Computed values

Task: estimate the r2SCAN meta-GGA result for RbSbTeO<sub>6</sub> (Imma, No. 74).
Answer: conventional cell volume 527.4 Å³ and number of atoms in the cell 36